DFT results

DFT (r2SCAN) gives X1-thulium oxyorthosilicate (remark: 4f levels left out) a calculated derivative of the band gap with respect to ln V of -4.88 eV.
DFT (r2SCAN) predicts that NaSbP2S6 in P21/c has a calculated derivative of the band gap with respect to ln V of 1.15 eV and a calculated V(∂E_g^dir/∂V) of 0.56 eV.
DFT (r2SCAN) predicts that InGeTaS5 in P-1 has a calculated derivative of the band gap with respect to ln V of 2.91 eV and a calculated V(∂E_g^dir/∂V) of 2.80 eV.